| Formula | Space group | System | Theory | Result |
|---|---|---|---|---|
| ZnInAlTeSe3 | P1 | electrons | HSE06+SOC | maximum power factor divided by relaxation time at 300 K with a Seebeck coefficient magnitude of at least 100 μV/K 1.7 ×10¹⁰ W/(m K² s); maximum power factor divided by relaxation time at 600 K with a Seebeck coefficient magnitude of at least 100 μV/K 5.2 ×10¹⁰ W/(m K² s) |
| CaGeF6 | R-3, no. 148 | n-type carriers | HSE06+SOC | maximum PF/τ at 300 K 3.3 ×10¹⁰ W/(m K² s); maximum PF/τ at 600 K 9.2 ×10¹⁰ W/(m K² s); maximum PF/τ at 900 K 16 ×10¹⁰ W/(m K² s) |